DFT results

DFT (r2SCAN) gives Ta (P-42_1m) a N(E_F) of 0.69 per eV per atom.
r²SCAN+rVV10 predicts that P6/mmm zirconium diboride (10-11) on an I4/mcm strontium disulfide (001) substrate (remark: this method failed a lab check: work of separation) has a work of separation W_sep of 2.72 J/m².
DFT (r2SCAN) predicts that V4AlC2P (P-6m2) has an Im ε_inter at ħω = 0.5 eV of 39, an Im ε_inter at ħω = 0.75 eV of 31, an Im ε_inter at ħω = 1 eV of 25, an Im ε_inter at ħω = 1.25 eV of 32, an Im ε_inter at ħω = 1.5 eV of 32 and an Im ε_inter at ħω = 2 eV of 20.
r²SCAN with HSE06 band edges predicts that a substitutional Cr impurity at the Pt site in PtIn6Ge2O9 (Fm-3m) has a luminescence band width at 300 K for capture of an electron by the defect with charge 0 of 0.39 eV.
When unstrained FeCo2Ga (Fm-3m) is measured, the saturation moment per atom is 1.29 μB (at 4.2 or 5 K). DFT-PBEsol predicts that Heusler FeCo2Ga (-0.75% [111] uniaxial strain) has a net magnetization of 1.2 μ_B/atom.
r²SCAN+U gives CaNpVO6 (P21/c) a Np 6d PDOS per atom integrated over occupied states of 1.5, a barycentre of the filled part of the Np 6d band referenced to the valence band edge E_v of -4.01 eV, a Np 5f PDOS per atom integrated over occupied states of 3.7, a barycentre of the filled part of the Np 5f band referenced to the valence band edge E_v of -1.17 eV, a V 3d PDOS per atom integrated over occupied states of 2.9 and a barycentre of the filled part of the V 3d band referenced to the valence band edge E_v of -4.27 eV.
DFT (r2SCAN) gives Ir3Te2Se4 (C2/m) an Ir-5d N(E_F) per eV per Ir atom of 0.29, a Te-5s N(E_F) per eV per Te atom of 0.027, a Te-5p N(E_F) per eV per Te atom of 0.11 and a Se-4p N(E_F) per eV per Se atom of 0.32.
r²SCAN+rVV10 gives Sr2BiS4 (Pbam) a plasma energy ħω_p of 1.93 eV, a Fermi velocity v_F (rms) of 2.55 ×10⁵ m/s, an electrical resistivity times electron MFP of 41.1 ×10⁻¹⁶ Ω m², a smallest intraband plasma frequency of 1.60 eV, a maximum plasma frequency of 2.33 eV and an electrical resistivity times electron mean free path (ρ·λ) for transport along the best axis of 33.1 ×10⁻¹⁶ Ω m².